crystal; symmetry; method; remark; result
UBiTe; P4/nmm; SevenNet-0 (machine-learned potential); -; "cell volume 179.6 Å³; number of formula units Z 2"
W2CrSe4Te2; P3m1; r2SCAN+rVV10; "not the ground state; doubtful"; "cell volume 201.2 Å³; number of atoms in the cell 9; volume per atom 22.36 Å³"
NaHoS2; R-3m; DFT (PBEsol); not the ground state; "cell volume (hexagonal axes) 262.4 Å³; number of atoms in the cell 12; volume per atom 21.87 Å³"
BAl2NP2; P3m1; PET-MAD-S 1.6+D3(BJ) (machine-learned potential); -; cell volume (Z = 1) 83.34 Å³
RhPt; P4/mmm; r2SCAN meta-GGA; -; "cell volume 28.98 Å³; number of formula units Z 1; volume per atom 14.49 Å³"
Ga3P2As; Imm2; MACE-MPA-0+D3(BJ) (machine-learned potential); -; "cell volume 252.8 Å³; number of atoms in the cell 12; volume per atom 21.07 Å³"
SrRu2Pb2; I4/mmm; MS2; -; "cell volume 237.7 Å³; number of formula units Z 2"
CuSbTeSe; R3m; DFT (PBEsol); -; cell volume (hexagonal axes, 12 atoms) 297.0 Å³
Cd3HgZn2Se6; P3m1; r2SCAN+D3(BJ); -; "cell volume 316.7 Å³; number of atoms in the cell 12"
double perovskite calcium orthotellurate; -; DFT (PBEsol); -; cell volume (Z = 2) 257.8 Å³
iron(II) selenide; I4/mmm; r2SCAN+rVV10; -; cell volume (8 atoms) 198.7 Å³
W2Pt3; I4/mmm; BEEF-vdW; -; cell volume (10 atoms) 157.8 Å³